When Pt2Ni3 (I4/mmm) is calculated with PBEsol+DMFT, the electronic heat capacity coefficient γ is 41.495 mJ/(mol K²).

Experiment gives Ta0.5Hf0.5C (alloy, rock salt, Fm-3m) a density of 13.6 g/cm³ (X-ray diffraction). We ran DFT (r2SCAN) on HfTaC2 (P4/mmm) and found that its energy above hull is 27 meV/atom, its cohesive energy is 8.29 eV/atom, its states at Fermi level is 0.26 per eV per atom, its unenhanced Sommerfeld coefficient is 2.40 mJ/(mol K²), its density is 13.59 g/cm³ and its formation energy with spin-orbit coupling is -0.901 eV/atom.

We ran DFT (r2SCAN) on Au5Sb3 (P4/mmm) and found that its energy above hull is 87 meV/atom, its cohesive energy is 3.04 eV/atom, its states at Fermi level is 0.35 per eV per atom, its unenhanced Sommerfeld coefficient is 6.64 mJ/(mol K²), its density is 12.67 g/cm³ and its formation energy with spin-orbit coupling is 0.062 eV/atom.

When BaSi6 (Im-3m) is calculated with DFT (r2SCAN), the energy above hull is 76 meV/atom, the cohesive energy is 4.41 eV/atom, the states at Fermi level is 0.28 per eV per atom, the unenhanced Sommerfeld coefficient is 4.55 mJ/(mol K²) and the density is 3.31 g/cm³.

When PdNi2Zn (P4/mmm) (on the lattice of PdNi2Al) is calculated with PBEsol+DMFT, the electronic heat capacity coefficient γ is 41.48 mJ/(mol K²).

When ordered Mg0.75Zn0.25ZrRh (I4mm) is calculated with PBEsol+DMFT, the electronic heat capacity coefficient γ is 4.125 mJ/(mol K²).

We ran DFT (r2SCAN) on Pd3Ga7 with Cu substituted for 2 of the 6 Pd atoms and In for 3 of the 14 Ga atoms and found that its volume change on forming from the elements is -6.33 %, its heat of formation is -0.2898 eV/atom and its energy above competing phases is 0.0237 eV/atom.

We ran DFT (r2SCAN) on Mg8Ni2In3 (Cmmm) and found that its energy above hull is 109 meV/atom, its cohesive energy is 2.36 eV/atom, its states at Fermi level is 0.37 per eV per atom, its unenhanced Sommerfeld coefficient is 11.4 mJ/(mol K²) and its density is 3.97 g/cm³.